DFT results

Q: What does r²SCAN+rVV10 give for La4N2Se3 (space group C2/c)?
A: The density is 6.01 g/cm³, the energy above competing phases is -64 meV/atom and the cohesive energy is 6.00 eV/atom.

Task: estimate the PBE result for YRh2Si2 (space group Fmmm) (no spin).
Answer: density 6.72 g/cm³, cohesive energy 5.87 eV/atom and states at Fermi level 0.24 per eV per atom

Q: What does r²SCAN give for BaPtTeO6 (space group P312)?
A: The density is 6.62 g/cm³, the energy above competing phases is -53 meV/atom and the cohesive energy is 4.56 eV/atom.

Q: What does r²SCAN+U give for FeNaF3 (space group P-1)?
A: The density is 3.51 g/cm³ and the energy above competing phases is 16 meV/atom.